We ran r2SCAN+U on Cu2O(SO4) in P43212 and found that its calculated smallest valence-to-conduction band separation at the same k-point is 2.05 eV. When C₆H₆O₃ in P1̄, no. 2 is calculated with r2SCAN+rVV10, the energy above the convex hull is 260 meV per atom, the E_coh per atom is 4.97 eV per atom and the density is 1.61 g/cc. We ran PET-OMat-S (machine-learned potential) on Ti₃NbCo₄ in R3̄m, no. 166 (remark: without LO-TO splitting) and found that its highest phonon wavenumber at q = 0 (without LO–TO splitting) is 290 cm⁻¹. We ran r2SCAN+rVV10 on TlAgBiBr₅ in C2/c, no. 15 and found that its volume is 33.1 A^3/atom. We ran HSE06 with spin–orbit coupling on holes in InGaSnF6 in P3m1 and found that its S at carrier concentration 1e+18 cm⁻³ and T = 600 K is 793 uV/K, its S at carrier concentration 1e+19 cm⁻³ and T = 600 K is 595 uV/K, its S at carrier concentration 1e+20 cm⁻³ and T = 600 K is 397 uV/K and its S at carrier concentration 1e+21 cm⁻³ and T = 600 K is 199 uV/K. When Sc2CoAuC in P4/mmm is calculated with r²SCAN, the elastic constant C11 is 253 GPa, the elastic constant C12 is 48.7 GPa, the elastic constant C13 is 69.9 GPa, the elastic constant C33 is 348 GPa, the elastic constant C44 is 56.5 GPa and the elastic constant C66 is 50.1 GPa. When Dy3Mn3Ga2Si in P-62m is calculated with r²SCAN, the dysprosium 5d density of states at the Fermi energy per eV per dysprosium atom is 0.54, the manganese 3d density of states at the Fermi energy per eV per manganese atom is 0.51, the gallium 4s density of states at the Fermi energy per eV per gallium atom is 0.007, the gallium 4p density of states at the Fermi energy per eV per gallium atom is 0.23 and the silicon 3p density of states at the Fermi energy per eV per silicon atom is 0.14. When cubic double perovskite NaBa₂OsO₆ is calculated with r²SCAN, the unscreened free-carrier plasma energy ħω_p is 1.10 eV, the first (lowest) plasmon energy is 0.81 eV, the transparency bandwidth above the plasmon resonance is 1.30 eV, the solar-weighted absorptance of an optically thick sample is 76 %, the visible light transmittance of a 10 nm film is 73 % and the mean imaginary part of the interband dielectric function from 800 to 2500 nm is 0.17.